Computed values

1. Zn3Cu7Ca2 (P2/m): r²SCAN cell volume per atom 15.4 Å³/atom
2. AgPd5Si (P4/mmm): r²SCAN 4d-projected electron count per Pd site in the occupied bands 9.4, Pd 4d-band center vs. E_F (occupied states) -2.66 eV, 4d-projected electron count per Ag site in the occupied bands 9.8, Ag 4d-band center vs. E_F (occupied states) -4.31 eV, 3p-projected electron count per Si site in the occupied bands 2.5, Si 3p-band center vs. E_F (occupied states) -4.52 eV
3. Ba2Cu(PO4)2 (C2/m): r²SCAN band-gap shift per unit pressure 12.9 meV/GPa, theoretical change in band gap per unit volumetric strain -0.85 eV, theoretical slope of the minimum direct gap vs. ln(V/V_0) -0.91 eV, relative change in magnetic moment per unit volumetric strain, (dM/M)/(dV/V) 0.05, B 65.7 GPa
4. Ru5MnHf4 (P4/mmm): r²SCAN N(E_F) 0.38 per eV per atom
5. NiAs-type magnesium telluride, Y atom occupying a Mg lattice site, 1 in 18: GGA-PBEsol (remark: doubtful) net μ_spin per cell 0.497 Bohr magnetons, maximum site-projected spin moment 0.160 Bohr magnetons
6. Ga2La4O9 (P21/c), (011) surface plane, O-terminated, with O and 2 Ga beneath: r²SCAN outward relaxation of surface O atoms relative to the slab center 0.09 angstrom
7. trigonal GeO2(10-10) deposited on orthorhombic SnWO4(010): r2SCAN+rVV10 work of separation (WoS) 1.44 J/m2, shortest interatomic distance across the interface 1.99 angstrom
8. GaNi12Hf3 (P4/mmm): r²SCAN saturation magnetization 0.023 T, degree of spin polarisation at the Fermi energy -64 %
9. Y2NiB4O10 (P21/c): r2SCAN+U RMS atomic displacement (B, a axis, 298 K) 0.057 angstrom, rms vibrational amplitude of B in the b direction at 298 K 0.060 angstrom, 298 K rms displacement ⟨u_c²⟩^(1/2) of boron atoms 0.058 angstrom, RMS atomic displacement (O, a axis, 298 K) 0.060 angstrom, rms vibrational amplitude of O in the b direction at 298 K 0.065 angstrom, 298 K rms displacement ⟨u_c²⟩^(1/2) of oxygen atoms 0.061 angstrom
10. Hf3Au2Al (Fd-3m): r²SCAN NN Au–Al separation 2.69 angstrom, NN Hf–Au separation 2.83 angstrom
11. AlNa2H5 (P4/mmm), +3.6% biaxial strain in the (110) plane: r²SCAN theoretical minimum vertical band gap 2.618 eV
12. BaSrHfSnO6 (F-43m), (100) surface, ending in BaSrO2 over HfSnO4, from the bulk band edges: HSE surface electron affinity χ -0.70 eV
13. NbNi5Cu2 (I4/mmm): r²SCAN ⟨V_Bader⟩(Nb) 12.0 Å³, ⟨V_Bader⟩(Ni) 11.5 Å³, ⟨V_Bader⟩(Cu) 11.1 Å³
14. MoCs3O5 (Ibam): r2SCAN+U theoretical density 4.53 g/cm3, energy relative to competing phases 60 meV atom⁻¹
15. Be2HfMg3B26 (P-1): r²SCAN theoretical density 3.43 g/cm3, energy relative to competing phases 94 meV atom⁻¹, cohesive energy of the solid 5.77 eV/atom
16. CdMgO2 (R3m): r²SCAN (remark: signs depend on the cell's orientation) second-order non-linear optical coefficient d22 -15.3 pm/V, second-order non-linear optical coefficient d31 -13.7 pm/V, second-order non-linear optical coefficient d33 -11.0 pm/V
17. Al10Ge2O19 (Cmc21), (021) surface plane: r²SCAN E_surf 1.25 J/m2
18. Zn2Cd2TeSe3 (C2): r2SCAN with spin–orbit coupling Seebeck coefficient along the maximum-conductivity direction at zero doping and T = 600 K -657 μV K⁻¹, Seebeck coefficient along the maximum-conductivity direction at zero doping and T = 900 K -447 μV K⁻¹, intrinsic thermopower along the second most conductive direction at 600 K -725 μV K⁻¹, intrinsic thermopower along the second most conductive direction at 900 K -476 μV K⁻¹, intrinsic Seebeck coefficient along the least conductive principal axis at 600 K -785 μV K⁻¹, intrinsic Seebeck coefficient along the least conductive principal axis at 900 K -506 μV K⁻¹
19. zinc aluminum sulfide (Fd-3m), S-on-Zn antisite defect: r2SCAN with HSE06 band edges emission FWHM at 300 K for hole capture in charge state -1 0.55 eV
20. Hg3CdTe4 (Amm2): PET-OMat-S (machine-learned potential) (remark: without LO-TO splitting) ω_max(Γ) 131 cm^-1
21. Na3La2B3O9 (Amm2): r²SCAN ΔE_hull 0.0 meV atom⁻¹, cohesive energy of the solid 6.11 eV/atom, theoretical density 4.09 g/cm3
22. CeTlNa2Br6 (R3): r2SCAN+U electron DOS mass m_de 34 m_0, conduction band effective density of states N_c at 300 K 5e+21 cm⁻³, E(next same-spin CB) − E(lowest CB) 0.00 eV, energy of the opposite-spin conduction band minimum above the CBM 0.85 eV, hole DOS mass m_dh 23 m_0, effective density of states in the valence band at 300 K 2.7e+21 cm⁻³
23. Au3Cu8Hf (R3m): r²SCAN electronic density of states N(E_F) with SO coupling 0.35 per eV per atom
24. YNi5Zn7 (Imm2): r²SCAN 4d-projected electron count per Y site in the occupied bands 2.6, Y 4d-band center vs. E_F (occupied states) -2.79 eV, 3d-projected electron count per Ni site in the occupied bands 9.0, Ni 3d-band center vs. E_F (occupied states) -1.84 eV, 3d-projected electron count per Zn site in the occupied bands 10, Zn 3d-band center vs. E_F (occupied states) -7.50 eV